Calculated properties

Formula & Space group & Theory & Remark & Result \\
\hline
Au3Nd3Sb4 & I-43d & r2SCAN+rVV10 & 4f moments left out & magnetic moment 0.00 μB per formula unit \\
Fe2LaSi & R-3m & PBEsol+SOC & other calculations of this phase find no net moment & total magnetic moment 2.69 μB/formula unit \\
F5HOP2 & P21/m & r2SCAN+D4 & - & magnetic moment 0.00 μB/formula unit \\
Cu2Mg7O10 & C2/m & r2SCAN+rVV10 & the magnetic order is undecided & net magnetic moment 4.00 μB/formula unit \\
GaMnNi2 & Fm-3m & PBEsol & - & net moment 4.04 μB/formula unit \\
F6FeZn2 & C2/m & r2SCAN+U & - & total spin moment 0.00 μB per formula unit \\
URu2Si2 & I4/mmm & MS2 & in its own antiferromagnetic order & net moment 0.00 μB/formula unit \\
AlAuKP & P3m1 & r²SCAN & - & magnetic moment 0.00 μB/formula unit \\
Cd2Ti & P-3m1 & PBEsol & - & total magnetic moment 0.00 μB/formula unit \\
K2TiO3 & Cmcm & r2SCAN+rVV10 & - & magnetic moment per formula unit 0.00 μB \\
MoCoB & Pnma & PBE & - & magnetic moment 0.00 μB per formula unit \\
Hf20N27Nb6 & Fm-3m & r²SCAN & - & magnetic moment 0.00 μB/formula unit \\